{"formula": "c-hafnium(IV) nitride", "case": "native nitrogen interstitial, assuming phase equilibrium with the bulk decomposition products", "xc": "r2SCAN with HSE06 band edges", "formation energy with Fermi level at valence band top (charge +1) [eV]": 3.47, "formation energy with Fermi level at valence band top (charge 0) [eV]": 4.02, "formation energy with Fermi level at valence band top (charge -1) [eV]": 4.67}
{"formula": "TiSn9O20", "sg": "C2/m", "case": "Al on Ti's site, in the growth that favours it most", "xc": "r2SCAN with HSE06 band edges", "remark": "further charges may be stable", "formation energy with Fermi level at valence band top (charge 0) [eV]": 1.67, "formation energy with Fermi level at valence band top (charge -1) [eV]": 2.60}
{"formula": "Ca2HfZrO6", "sg": "P21/c", "case": "erbium-on-calcium substitution, at the chemical potential limit most favorable to the defect", "xc": "r2SCAN with HSE06 band edges", "remark": "further charges may be stable", "formation energy with Fermi level at valence band top (charge +1) [eV]": -4.30, "formation energy with Fermi level at valence band top (charge 0) [eV]": 1.21}
{"formula": "LaCuS2", "sg": "P21/c", "case": "nitrogen-on-sulfur substitution, crystallographic site 4e at (0.09, 0.73, 0.5), synthesis conditions most favoring the defect", "xc": "r2SCAN with HSE06 band edges", "remark": "further charges may be stable", "formation energy with Fermi level at valence band top (charge +1) [eV]": 2.93, "formation energy with Fermi level at valence band top (charge -1) [eV]": 3.58}
{"formula": "zinc blende aluminium phosphide", "sg": "F-43m", "case": "aluminum vacancy, at the chemical potential limit most favorable to the defect", "xc": "r2SCAN with HSE06 band edges", "remark": "further charges may be stable", "formation energy with Fermi level at valence band top (charge -3) [eV]": 8.53}
{"formula": "AgAuO2", "sg": "P21/c", "case": "native gold interstitial, assuming phase equilibrium with the bulk decomposition products", "xc": "r2SCAN with HSE06 band edges", "remark": "further charges may be stable", "formation energy with Fermi level at valence band top (charge +2) [eV]": 0.92, "formation energy with Fermi level at valence band top (charge +1) [eV]": 0.47, "formation energy with Fermi level at valence band top (charge 0) [eV]": 2.20}
{"formula": "zinc blende indium(III) arsenide", "case": "magnesium-on-indium substitution, at the chemical potential limit most favorable to the defect", "xc": "r2SCAN+rVV10 with HSE06 band edges", "formation energy with Fermi level at valence band top (charge 0) [eV]": 0.80, "formation energy with Fermi level at valence band top (charge -1) [eV]": 0.82}
{"formula": "BaPdS2", "sg": "Cmcm", "case": "nitrogen-on-sulfur substitution, at the chemical potential limit most favorable to the defect", "xc": "r2SCAN+rVV10 with HSE06 band edges", "remark": "further charges may be stable", "formation energy with Fermi level at valence band top (charge +1) [eV]": 2.88, "formation energy with Fermi level at valence band top (charge 0) [eV]": 3.20, "formation energy with Fermi level at valence band top (charge -1) [eV]": 4.49}
{"formula": "LiC2O2", "sg": "C2/m", "case": "nitrogen-on-oxygen substitution, 4h site at (0, 0.26, 0.5), under the most favorable growth conditions for the defect", "xc": "r2SCAN with HSE06 band edges", "formation energy with Fermi level at valence band top (charge 0) [eV]": 2.48, "formation energy with Fermi level at valence band top (charge -1) [eV]": 5.13}
{"formula": "lutetium tantalate", "sg": "I41/a", "case": "lutetium on the tantalum site, at the chemical potential limit most favorable to the defect", "xc": "r2SCAN with HSE06 band edges", "remark": "further charges may be stable", "formation energy with Fermi level at valence band top (charge 0) [eV]": 3.46, "formation energy with Fermi level at valence band top (charge -1) [eV]": 4.39, "formation energy with Fermi level at valence band top (charge -2) [eV]": 5.48}
{"formula": "Na2Cu4S3", "sg": "C2/m", "case": "sodium vacancy, 4i site, fractional coordinates 0.31, 0, 0.16, growth regime where this defect forms most readily", "xc": "r2SCAN with HSE06 band edges", "formation energy with Fermi level at valence band top (charge 0) [eV]": 0.51, "formation energy with Fermi level at valence band top (charge -1) [eV]": 0.55}
{"formula": "RbBi5Te8", "sg": "C2/m", "case": "tellurium vacancy, 4i site, fractional coordinates 0.07, 0, 0.67, growth regime where this defect forms most readily", "xc": "r2SCAN+rVV10 with HSE06 band edges", "remark": "further charges may be stable", "formation energy with Fermi level at valence band top (charge +2) [eV]": -0.20, "formation energy with Fermi level at valence band top (charge +1) [eV]": 0.54, "formation energy with Fermi level at valence band top (charge 0) [eV]": 1.12}
{"formula": "Ca2SnO4", "sg": "Imma", "case": "Ca vacancy, site 4e at 0 0.25 0.61, in the growth that favours it most", "xc": "r2SCAN with HSE06 band edges", "formation energy with Fermi level at valence band top (charge +4) [eV]": 1.96, "formation energy with Fermi level at valence band top (charge +2) [eV]": 2.33, "formation energy with Fermi level at valence band top (charge +1) [eV]": 3.28, "formation energy with Fermi level at valence band top (charge -1) [eV]": 5.20, "formation energy with Fermi level at valence band top (charge -2) [eV]": 7.30}
{"formula": "bismuth selenite", "sg": "P21/c", "case": "native oxygen interstitial, at the chemical potential limit most favorable to the defect", "xc": "r2SCAN with HSE06 band edges", "remark": "further charges may be stable", "formation energy with Fermi level at valence band top (charge 0) [eV]": 1.28, "formation energy with Fermi level at valence band top (charge -1) [eV]": 4.70, "formation energy with Fermi level at valence band top (charge -2) [eV]": 6.65}
{"formula": "Tl3VSe4", "sg": "I-43m", "case": "bromine-on-selenium substitution, at the chemical potential limit most favorable to the defect", "xc": "r2SCAN+rVV10 with HSE06 band edges", "formation energy with Fermi level at valence band top (charge +1) [eV]": -0.51, "formation energy with Fermi level at valence band top (charge 0) [eV]": 0.89}
{"formula": "strontium thioaluminate", "sg": "Fddd", "case": "native aluminum interstitial, at the chemical potential limit most favorable to the defect", "xc": "r2SCAN with HSE06 band edges", "formation energy with Fermi level at valence band top (charge +3) [eV]": -3.65, "formation energy with Fermi level at valence band top (charge +2) [eV]": -2.03, "formation energy with Fermi level at valence band top (charge +1) [eV]": -0.33, "formation energy with Fermi level at valence band top (charge 0) [eV]": 3.37, "formation energy with Fermi level at valence band top (charge -1) [eV]": 6.22, "formation energy with Fermi level at valence band top (charge -2) [eV]": 11.18}
{"formula": "strontium gallate", "sg": "P21/c", "case": "native gallium interstitial, at the chemical potential limit most favorable to the defect", "xc": "r2SCAN with HSE06 band edges", "remark": "further charges may be stable", "formation energy with Fermi level at valence band top (charge +3) [eV]": -6.56, "formation energy with Fermi level at valence band top (charge +2) [eV]": -3.25, "formation energy with Fermi level at valence band top (charge +1) [eV]": -0.80}
{"formula": "CdGa4As4S", "sg": "R3m", "case": "gallium on the cadmium site, at the chemical potential limit most favorable to the defect", "xc": "r2SCAN with HSE06 band edges", "formation energy with Fermi level at valence band top (charge +1) [eV]": -0.35, "formation energy with Fermi level at valence band top (charge 0) [eV]": 0.88, "formation energy with Fermi level at valence band top (charge -1) [eV]": 2.59}
{"formula": "bixbyite In2O3", "sg": "Ia-3", "case": "Mo on In's site, site 24d at 0.28 0 0.25, in the growth that favours it most", "xc": "r2SCAN with HSE06 band edges", "remark": "further charges may be stable", "formation energy with Fermi level at valence band top (charge +3) [eV]": -6.62, "formation energy with Fermi level at valence band top (charge +2) [eV]": -4.86}
{"formula": "Na4PbO4", "sg": "P-1", "case": "interstitial O, in the growth that favours it most", "xc": "r2SCAN with HSE06 band edges", "formation energy with Fermi level at valence band top (charge +2) [eV]": 0.74, "formation energy with Fermi level at valence band top (charge +1) [eV]": 0.55, "formation energy with Fermi level at valence band top (charge 0) [eV]": 1.89, "formation energy with Fermi level at valence band top (charge -1) [eV]": 3.81, "formation energy with Fermi level at valence band top (charge -2) [eV]": 6.64}
{"formula": "rhombohedral silver bismuth selenide", "case": "tin-on-bismuth substitution, at the chemical potential limit most favorable to the defect", "xc": "r2SCAN with HSE06 band edges", "remark": "further charges may be stable", "formation energy with Fermi level at valence band top (charge -1) [eV]": 0.75}
{"formula": "titanium tetrafluoride", "sg": "Pnma", "case": "interstitial lithium, at the chemical potential limit most favorable to the defect", "xc": "r2SCAN+rVV10 with HSE06 band edges", "remark": "further charges may be stable", "formation energy with Fermi level at valence band top (charge +1) [eV]": -5.67, "formation energy with Fermi level at valence band top (charge -1) [eV]": 6.99}
{"formula": "Ge3SeS2", "sg": "P21/m", "case": "sulfur vacancy, crystallographic site 2e at (0.73, 0.25, 0.95), synthesis conditions most favoring the defect", "xc": "r2SCAN+rVV10 with HSE06 band edges", "remark": "further charges may be stable", "formation energy with Fermi level at valence band top (charge +2) [eV]": 0.96, "formation energy with Fermi level at valence band top (charge +1) [eV]": 1.47, "formation energy with Fermi level at valence band top (charge 0) [eV]": 1.56, "formation energy with Fermi level at valence band top (charge -1) [eV]": 2.05, "formation energy with Fermi level at valence band top (charge -2) [eV]": 2.62}
{"formula": "monoclinic digallium triselenide", "case": "cerium-on-gallium substitution, 4a (0.03, 0.25, 0.5), allowed μi giving the lowest defect ΔHf", "xc": "r2SCAN with HSE06 band edges", "formation energy with Fermi level at valence band top (charge +1) [eV]": 1.37, "formation energy with Fermi level at valence band top (charge 0) [eV]": 1.86, "formation energy with Fermi level at valence band top (charge -1) [eV]": 4.18, "formation energy with Fermi level at valence band top (charge -2) [eV]": 6.33}
{"formula": "CaAcAgTe3", "sg": "P21/m", "case": "erbium-on-calcium substitution, at the chemical potential limit most favorable to the defect", "xc": "r2SCAN+rVV10 with HSE06 band edges", "formation energy with Fermi level at valence band top (charge +1) [eV]": -0.85, "formation energy with Fermi level at valence band top (charge 0) [eV]": 0.60}
{"formula": "TiGe2O6", "sg": "C2/c", "case": "oxygen vacancy, Wyckoff position 8f (0.14, 0.23, 0.24), at the chemical potential limit most favorable to the defect", "xc": "r2SCAN with HSE06 band edges", "formation energy with Fermi level at valence band top (charge +2) [eV]": -5.20, "formation energy with Fermi level at valence band top (charge +1) [eV]": -1.29, "formation energy with Fermi level at valence band top (charge 0) [eV]": 1.12, "formation energy with Fermi level at valence band top (charge -1) [eV]": 5.36}
{"formula": "15R-zinc sulphide", "sg": "R3m", "case": "sulfur vacancy, 3a (0, 0, 0.58), allowed μi giving the lowest defect ΔHf", "xc": "r2SCAN with HSE06 band edges", "formation energy with Fermi level at valence band top (charge +2) [eV]": -1.12, "formation energy with Fermi level at valence band top (charge +1) [eV]": 0.88, "formation energy with Fermi level at valence band top (charge 0) [eV]": 2.04, "formation energy with Fermi level at valence band top (charge -1) [eV]": 5.01, "formation energy with Fermi level at valence band top (charge -2) [eV]": 7.98}
{"formula": "CdBe2Se3", "sg": "Fdd2", "case": "fluorine-on-selenium substitution, 16b position, fractional coordinates 0.03, 0.42, 0.62, optimal growth conditions for forming the defect", "xc": "r2SCAN with HSE06 band edges", "remark": "further charges may be stable", "formation energy with Fermi level at valence band top (charge +1) [eV]": 0.20, "formation energy with Fermi level at valence band top (charge 0) [eV]": 2.00, "formation energy with Fermi level at valence band top (charge -1) [eV]": 3.73}
{"formula": "zinc metavanadate", "sg": "Pbcn", "case": "nitrogen-on-oxygen substitution, Wyckoff position 8d at (0.08, 0.12, 0.6), chemical potential limit that minimizes the defect formation energy", "xc": "r2SCAN with HSE06 band edges", "remark": "further charges may be stable", "formation energy with Fermi level at valence band top (charge +3) [eV]": -1.38, "formation energy with Fermi level at valence band top (charge +2) [eV]": 0.43, "formation energy with Fermi level at valence band top (charge +1) [eV]": 2.47, "formation energy with Fermi level at valence band top (charge 0) [eV]": 4.33, "formation energy with Fermi level at valence band top (charge -1) [eV]": 5.84}
{"formula": "Na2AuSb", "sg": "Cmcm", "case": "europium-on-sodium substitution, at the chemical potential limit most favorable to the defect", "xc": "r2SCAN+rVV10 with HSE06 band edges", "remark": "further charges may be stable", "formation energy with Fermi level at valence band top (charge +2) [eV]": 0.17, "formation energy with Fermi level at valence band top (charge +1) [eV]": -0.04}
{"formula": "Sr2TiO3F2", "sg": "P4/nmm", "case": "aluminum-on-titanium substitution, at the chemical potential limit most favorable to the defect", "xc": "r2SCAN with HSE06 band edges", "remark": "further charges may be stable", "formation energy with Fermi level at valence band top (charge -1) [eV]": 2.07}
{"formula": "AgCu2AsS4", "sg": "I-42m", "case": "silver vacancy, at the chemical potential limit most favorable to the defect", "xc": "r2SCAN with HSE06 band edges", "formation energy with Fermi level at valence band top (charge 0) [eV]": 0.70, "formation energy with Fermi level at valence band top (charge -1) [eV]": 0.74}